formula	symmetry	theory	result
CaRuCuGe2	I-4m2	DFT (r2SCAN)	cell volume (10 atoms) 175.6 Å³
S2Se2VW	Cm	r2SCAN+rVV10	volume of the unit cell (12 atoms) 226.1 Å³
MnGaGe	P4/nmm	r2SCAN+rVV10	unit cell volume 93.90 Å³; number of formula units Z 2; volume per atom 15.65 Å³
GeSi5	R32	DFT-PBEsol	cell volume V (hexagonal axes) 734.9 Å³; number of atoms in the cell 36
Ta2Hf2Ru	I4/mmm	DFT-PBEsol	unit cell volume 181.7 Å³; number of atoms in the cell 10
C4H2N5O6Rb	Pc	r2SCAN+rVV10	unit-cell volume 422.3 Å³; number of atoms in the cell 36
Hf2O6RbY	P-31m	r2SCAN+rVV10	volume of the unit cell (10 atoms) 189.3 Å³
SnGeO4	I-4m2	rigid-ion Morse (force field)	cell volume V (12 atoms) 140.3 Å³
AgBaGe3	I4mm	HSE12	unit cell volume (Z = 2) 229.5 Å³
BrCl2CsPb	P4/mmm	r2SCAN+rVV10	conventional cell volume 186.6 Å³; number of atoms in the cell 5; volume per atom 37.31 Å³
BaCaIN	Pmm2	DFT-PBE	conventional cell volume 140.6 Å³; number of atoms in the cell 4
Ba2HfS4	I4/mmm	DFT (r2SCAN)	cell volume V 386.7 Å³; number of formula units Z 2; volume per atom 27.62 Å³
Cu3AgGe2S6	P1	PET-OMAD-S (machine-learned potential)	unit cell volume 225.4 Å³; number of atoms in the cell 12
body-centered tetragonal In	-	DFT-PBE	unit cell volume (2 atoms) 54.39 Å³
zinc-blende BP	F-43m	WC	volume of the conventional unit cell (Z = 4) 92.59 Å³
Cu2O3Tc	P6_3/mcm	r2SCAN+U	unit cell volume 291.8 Å³; number of atoms in the cell 24
PtSiZn2	P6_3/mmc	r2SCAN+SOC	unit cell volume (8 atoms) 120.0 Å³; volume per atom 15.00 Å³
GeAs2S2Te2	Cm	DFT (LDA)	volume of the conventional unit cell (Z = 4) 694.1 Å³
NSn2Zn	P6_3/mmc	vdW-DF-cx	volume of the unit cell (Z = 2) 143.7 Å³; volume per atom 17.97 Å³
AgS2Ta	P6_3mc	DFT-PBE	cell volume (8 atoms) 146.7 Å³
WS2	R-3m	r2SCAN+D4	volume of the conventional unit cell (hexagonal axes, 18 atoms) 342.2 Å³
TaSbO4	C2/c	hybrid DFT (HSE06)	conventional cell volume (24 atoms) 317.8 Å³; volume per atom 13.24 Å³
K3Cu3P2	R-3m	hybrid DFT (HSE06)	unit cell volume (hexagonal axes) 572.9 Å³; number of atoms in the cell 24; volume per atom 23.87 Å³
N8Nb7Ta	P2/m	DFT-PBEsol	volume of the unit cell 168.1 Å³; number of formula units Z 1